Simulation summary

At the r²SCAN level, tetragonal CaNbP in P4/nmm, no. 129 (lattice parameters set to CaZrP values) shows a density of states within about 0.2 eV of the Fermi energy of 0.840 states/eV per atom, a Drude plasma energy ħω_p averaged over directions of 2.473 eV, an unscreened plasma energy in the basal plane of 2.743 eV, a Drude ħω_p (c-axis component) of 1.816 eV, a mean ρ_0 × λ over crystal directions of 22.52 10⁻¹⁶ Ω m² and a ρλ figure of merit for basal-plane transport of 20.56 10⁻¹⁶ Ω m².

At the HSE level, a slab model of the (11-20) surface of Zr3O (thickness ≈ 11 Å, Sn substituted for the outermost Zr) shows a density of states within about 0.2 eV of the Fermi energy of 0.422 states/eV per atom.

At the r²SCAN level, the tetragonal BaScZn2 (110) surface in P4/mmm, no. 123 (10.0 Å slab) shows a density of states within about 0.2 eV of the Fermi energy of 0.765 states/eV per atom.

According to LDA, the orthorhombic Sc2Cu2Sn (110) surface in Cmmm, no. 65 (11.8 Å slab) has a density of states within about 0.2 eV of the Fermi energy of 0.769 states/eV per atom.

According to r²SCAN, trigonal IrPt4Ag3 in P3m1, no. 156 has a density of states within about 0.2 eV of the Fermi energy of 0.971 states/eV per atom and an electron spin polarization in an energy window around E_F of -1.29 %.

According to LDA, tetragonal CaZnBiSb in I4/mmm, no. 139 ((100) plane strained biaxially by +1%) has a density of states within about 0.2 eV of the Fermi energy of 0.178 states/eV per atom.

According to r²SCAN, the tetragonal MgZr2In (100) surface in I4/mmm, no. 139 (8.7 Å slab) has a density of states within about 0.2 eV of the Fermi energy of 0.985 states/eV per atom.

At the LDA level, trigonal Hf3S3Se2Te in P3m1, no. 156 ((0001) plane strained biaxially by +1.5%) shows a density of states within about 0.2 eV of the Fermi energy of 0.191 states/eV per atom, a strain-induced change in total energy of 3.694 meV/atom and an avg. in-plane stress (+ = tension) of 1.979 GPa.